When Zn₈Cd₂Se₃S₅Te₂ (#5) is calculated with DFT (LDA) (remark: doubtful: it includes the strain energy of another functional's geometry), the energy relative to the composition-weighted average of CdZn₄Se₄Te and CdZn₄S₄Te in their Imm2 forms is 7.274 meV/atom.